| compound | symmetry | system | method | remark | result |
|---|---|---|---|---|---|
| Np₃CrNa₄N₈ | #12 | - | DFT-r2SCAN | - | magnetization 0.37 T; DOS spin polarization at EF 100 % |
| NiRbBr₃ | #194 | - | r2SCAN+U+rVV10 | - | ⟨μ_spin(Ni)⟩ including induced moments 2 Bohr magnetons |
| Bi6ZnO8(SO4)2 | C2 | (100) surface, ending in O over O, from the bulk band edges | DFT-r2SCAN | - | surface ionization potential (IP) 6.06 eV |
| ZnAgCa₃ | #11 | - | DFT-r2SCAN | - | modulus of rigidity (G) 12.6 GPa; modulus of elasticity 33.3 GPa; Poisson coefficient 0.32; D_calc 3.34 g cm⁻³; K 30.2 GPa; Ranganathan–Ostoja-Starzewski anisotropy index 1.2 |
| Pd₄Se (001) grown on CaGeN₂ (110) | - | - | r2SCAN+rVV10 | this method failed a lab check: work of separation | separation work 2.48 J m⁻² |
| a-Si₃₄Zr₅.₁O₂₆.₂N₃₄.₇ | - | - | r2SCAN+rVV10 | a learned potential made the glass | harmonic specific heat at 100 K 0.183 J/g·K; harmonic specific heat at 150 K 0.318 J/g·K; harmonic specific heat at 200 K 0.438 J/g·K; harmonic specific heat at 250 K 0.542 J/g·K; harmonic specific heat at room temperature 0.629 J/g·K; harmonic specific heat at 400 K 0.758 J/g·K |
| Sn₂HfLa₂Pb₆Te₁₃ | #2 | neutral V_{Pb}, Pb-rich | r2SCAN+rVV10 | - | defect formation enthalpy ΔHf 1.63 eV |
| Ti2VPd | P4/mmm | - | DFT-r2SCAN | - | number of 3d electrons per titanium atom in filled states 2.9; occupied Ti 3d band center relative to the Fermi level -1.68 eV; number of 3d electrons per vanadium atom in filled states 4.0; occupied V 3d band center relative to the Fermi level -1.36 eV; number of 4d electrons per palladium atom in filled states 9.2; occupied Pd 4d band center relative to the Fermi level -4.08 eV |